DFT results

Task: estimate the PET-OMAD-S (machine-learned potential) result for Mg7SiN6 (Ibam).
Answer: conventional cell volume 636.3 Å³, number of atoms in the cell 56 and volume per atom 11.36 Å³

Task: estimate the r2SCAN+D3(BJ) result for Li₂N₂C₂SO (Pm).
Answer: conventional cell volume 115.9 Å³ and number of atoms in the cell 8